First-principles data

With r2SCAN+rVV10 with HSE06 band edges, we obtain for an aluminum interstitial (Al_i) in monoclinic Sr3Al2As4 [C2/c] a full width at half maximum of the emission band at 300 K for hole capture at charge +1 of 0.33 eV.
With r2SCAN + spin-orbit coupling, we obtain for CB electrons in monoclinic InGeO3 [C2/c] a thermoelectric power at 900 K and a carrier density of 1e+18 cm⁻³ of -756 μV K⁻¹, a thermoelectric power at 900 K and a carrier density of 1e+19 cm⁻³ of -557 μV K⁻¹, a thermoelectric power at 900 K and a carrier density of 1e+20 cm⁻³ of -359 μV K⁻¹ and a thermoelectric power at 900 K and a carrier density of 1e+21 cm⁻³ of -164 μV K⁻¹.
Calculations on YMg3Pd2 [Immm] with r²SCAN yield an electronic DOS at the Fermi energy of 0.46 per eV per atom.
With r²SCAN, we obtain for monoclinic Co2RuBe3 [C2/m] a maximum atomic magnetic moment μ_max of 1.32 μB, a magnetization of 0.00 T, an absolute value of the spin polarization at EF of 0.00 % and a magnetic energy difference ΔE = E_other − EFM (lowest-energy other order) of -22 meV per magnetic atom.
Calculations on orthorhombic Sc3Mg2Ni2 [Cmmm] with r²SCAN yield a normalized volume derivative of the magnetic moment, (V/M)(dM/dV) of 0.86 and a B of 63.8 GPa.
Calculations on monoclinic Na2LaScSeS3 [Pm] (under biaxial strain of +2% in the (010) plane, other dimensions fixed) with r2SCAN+rVV10 yield a calculated smallest direct gap of 2.262 eV.
With r²SCAN, we obtain for Si substituting for Ge in Mo4GaGeC2 [P-6m2] (1 in 4) a unit-cell edge length a of 3.101 Å, a c lattice constant of 12.70 Å, a doped-site bond distance d_avg, averaged over the 6 nearest neighbours of 2.625 Å and a relative change in mean atomic volume of -0.458 %.
Calculations on orthorhombic MgZn2CrN4 [Pmn21] with r²SCAN yield a vibrational free energy F_vib at T = 50 K of 75 meV/atom, a vibrational free energy F_vib at T = 100 K of 74 meV/atom, a vibrational free energy F_vib at T = 200 K of 66 meV/atom, a vibrational free energy F_vib at T = 298 K of 51 meV/atom, a vibrational free energy F_vib at T = 600 K of -28 meV/atom and a vibrational free energy F_vib at T = 1000 K of -186 meV/atom.
With PBEsol+DMFT at 600 K with a fixed double counting, paramagnetic, we obtain for cubic Co3Rh8Ga5 [Pm-3m] (double counting: fixed, kelvin: 600) a DMFT gap in the paramagnetic phase of 0.0 eV, a maximum persistent local magnetic moment along one axis in the paramagnetic state (DMFT) of 2.00 μB and a largest DMFT instantaneous on-site magnetic moment (z component) of 2.07 μB.
With r2SCAN+rVV10, we obtain for monoclinic Cs3ScPo3 [C2/m] an average Bader charge of Cs of 0.75 e, an average Bader charge of Sc of 1.59 e and an average Bader charge of Po of -1.28 e.
With HSE06, we obtain for a manganese-for-copper substitution (Mn_Cu) in chalcopyrite CuAlTe2 (on 1 of 8 sublattice sites) (remark: doubtful: it includes the strain energy of another functional's geometry) a substitution energy E_sub of 0.98 eV.
With r²SCAN, we obtain for Sc2MnGeC [P4/mmm] a magnitude of CQ(Mn) of 128 MHz, a maximum manganese nuclear quadrupole resonance (NQR) frequency of 38.3 MHz, a zz component of the Ge electric-field-gradient tensor in its principal axis system of -6.27 ×10²¹ V/m², an EFG asymmetry (Ge) of 0.19, a magnitude of CQ(Ge) of 29.7 MHz and a maximum germanium nuclear quadrupole resonance (NQR) frequency of 4.93 MHz.
With PBEsol, we obtain for a (10-10)-oriented surface of hexagonal MgCeCu2 [P63/mmc] (slab thickness = 11.8 Å) a N(E) within ~0.2 eV of EF of 3.050 states/eV per atom.
With PBEsol, we obtain for a neutral vacancy on the aluminum sublattice (V_Al) (site 2 of 2) in tetragonal TiRu5Al4 [P4/mmm] (relative to the pure elements, supercell of 40 atoms) a ΔEf of 4.62 eV.
With r2SCAN shifted to the HSE06 gap, we obtain for trigonal Ac2O2S [P-3m1] a refractive index n (λ → ∞) of 2.10, an electronic part of the relative permittivity (εel) of 4.42, a refractive index at 589 nm of 2.16, a long-wavelength refractive-index anisotropy of 0.014, a Δn(589 nm) of 0.015 and a constringence of 28.
With r2SCAN with HSE06 band edges, we obtain for interstitial Si in SrCaSi [Pnma] a (+2/+1) charge transition level above the VBM of 0.26 eV, a (+2/+1) charge transition level below the CBM of 0.59 eV, a (+1/0) charge transition level above the VBM of 0.69 eV, a (+1/0) charge transition level below the CBM of 0.17 eV, a (0/-1) charge transition level above the VBM of 0.78 eV and a (0/-1) charge transition level below the CBM of 0.07 eV.
Calculations on monoclinic Sc5AsTe5 [C2/m] with r2SCAN+rVV10 yield a calculated band gap in the presence of spin-orbit coupling of 0.00 eV.
Calculations on orthorhombic Rb2TeS [Pnma] with r2SCAN+rVV10 yield an electron DOS effective mass of 2.3 m₀, a Nc at 300 K of 9e+19 per cm³, a spacing of the two lowest CBs of 0.01 eV, a hole mass of 1.8 m₀, a m*_DOS,h of 2.4 m₀ and a NV (300 K) of 9.1e+19 per cm³.
With r2SCAN+rVV10, we obtain for orthorhombic ZrNBr [Pmmn] an electron m* (∥ b) of 0.34 m₀ and an effective mass of electrons along the crystallographic a axis of 0.37 m₀.
Calculations on PaP2O6F2 [P-3m1] with r2SCAN+rVV10 yield an E_f of -2.99 eV per atom.
Calculations on tetragonal Ti2MnIr2ZnAl2 [P-4m2] with r²SCAN yield an interband imaginary permittivity ε″ at 3 eV of 23 and an interband imaginary permittivity ε″ at 5 eV of 14.
Calculations on RbFeVSe3 [P21/m] with r²SCAN yield a zz component of the V electric-field-gradient tensor in its principal axis system of -5.75 ×10²¹ V/m², an EFG asymmetry (V) of 0.35, a magnitude of CQ(V) of 7.22 MHz and a maximum vanadium nuclear quadrupole resonance (NQR) frequency of 1.53 MHz.
Calculations on hexagonal NaCaYH6 [P-6] with r²SCAN yield a shear elastic modulus of 37.7 GPa, an E of 90.1 GPa, a lateral contraction ratio ν of 0.19, a density ρ of 2.58 g/cm3, a B of 48.6 GPa and an AU of 0.17.
Calculations on a (11-22)-oriented surface of hexagonal In3Sn10Bi3 [P-62m] with r2SCAN+rVV10 (remark: perhaps lowered by a distortion) yield a γ_surf of 0.43 J m⁻².
With r²SCAN, we obtain for orthorhombic InGa2P2As [Imm2] an effective mass of electrons of 0.09 m₀.
Calculations on orthorhombic YWO4 [Cmmm] with r2SCAN+U yield a shear elastic modulus of 82.3 GPa, an E of 216 GPa, a lateral contraction ratio ν of 0.31, a density ρ of 7.13 g/cm3, a B of 190 GPa and an AU of 2.8.
Calculations on PtVO4 [I41md] (at 600 K) with r²SCAN yield an intragranular κ_lat along the a axis (grain size 100 nm) of 5.8 W/m·K, a lattice thermal conductivity along the b axis within a single 100 nm grain of 5.8 W/m·K and a lattice contribution to the thermal conductivity along c within one grain of size 100 nm of 7.9 W/m·K.
With r2SCAN+rVV10 with HSE06 band edges, we obtain for LaPd3 (110) on a LiCoO2 (10-14) substrate (remark: this method failed a lab check: a barrier's change between two metals on one substrate) a Schottky barrier to the conduction band of 1.88 eV and a Schottky barrier to the valence band of 2.38 eV.
Calculations on CaYS2 [P4/mmm] with r²SCAN yield a C11 of 147 GPa, a C12 of 73.0 GPa, a C13 of 23.9 GPa, a C33 of 193 GPa, a C44 of 40.1 GPa and a C66 of 86.3 GPa.
With HSE06, we obtain for danburite (CaSi2B2O8) an E_f of -2.88 eV per atom.
Calculations on tetragonal Ca2In8Ga [P4/mmm] with r²SCAN yield an unscreened Drude ħω_p of 5.57 eV, a lowest unscreened intraband plasma energy over electric-field directions of 5.03 eV, a lowest plasmon energy of 11.41 eV, a localized surface plasmon resonance quality factor −ε1/ε2 at 633 nm of 1.2, a percentage of solar radiation absorbed by an opaque slab of 20 % and a fraction of daylight transmitted by a 10-nm-thick film of 19 %.
With r2SCAN+rVV10, we obtain for monoclinic Rb(NH3)2Se [C2/c] a volume of 13.1 Å³/atom.